Q: What does r²SCAN+rVV10 give for ordered CdTe₀.₅S₀.₅ [Pmc2₁]?
A: The volume of the conventional unit cell (8 atoms) is 236.1 Å³.

Task: estimate the r²SCAN+rVV10 result for O₅RuW [P1̄].
Answer: volume of the conventional unit cell 788.2 Å³ and number of atoms in the cell 70

Task: estimate the r2SCAN result for BiSeTe [C2/m].
Answer: volume of the conventional unit cell (12 atoms) 386.8 Å³

Q: What does optB86b-vdW give for Bi₂MgTe₄ [R3̄m]?
A: The volume of the conventional unit cell (hexagonal axes) is 680.8 Å³ and the number of atoms in the cell is 21.

Task: estimate the PBEsol result for MgO₂Zn [I4̄2d].
Answer: volume of the conventional unit cell 189.6 Å³ and number of formula units Z 4

Q: What does r2SCAN give for GeHfO₇Y₂ [Cm]?
A: The volume of the conventional unit cell is 545.3 Å³, the number of formula units Z is 4 and the volume per atom is 12.39 Å³.

Task: estimate the LDA result for B1 SeZn.
Answer: volume of the conventional unit cell (8 atoms) 141.3 Å³

Q: What does r²SCAN+rVV10 give for HfPbSe₃ [Pnma]?
A: The volume of the conventional unit cell is 534.4 Å³ and the number of atoms in the cell is 20.

Q: What does B3LYP give for CSi₄Sn [Cm]?
A: The volume of the conventional unit cell (12 atoms) is 230.6 Å³.

Task: estimate the rSCAN result for BLiN₂Na₂ [I4/mmm].
Answer: volume of the conventional unit cell 160.2 Å³ and number of formula units Z 2

Task: estimate the r²SCAN+SOC result for ZnSnBi2 [R3m].
Answer: volume of the conventional unit cell (hexagonal axes, Z = 3) 418.4 Å³

Q: What does BEEF-vdW give for BiIn₄Sb₃ [P4̄3m]?
A: The volume of the conventional unit cell is 307.7 Å³ and the number of formula units Z is 1.

Q: What does MACE-MPA-0+D3(BJ) (machine-learned potential) give for Cd₅OSe₄ [I4̄m2]?
A: The volume of the conventional unit cell is 512.9 Å³ and the number of atoms in the cell is 20.

Task: estimate the r²SCAN+rVV10 result for Be₂InN₄P [I4̄2m].
Answer: volume of the conventional unit cell 149.1 Å³, number of formula units Z 2 and volume per atom 9.320 Å³

Q: What does rev-vdW-DF2 give for BiBrO₂Sn [I4mm]?
A: The volume of the conventional unit cell is 201.0 Å³ and the number of atoms in the cell is 10.

Task: estimate the PBEsol result for Ti2FeIn [P4/mmm].
Answer: volume of the conventional unit cell (4 atoms) 62.20 Å³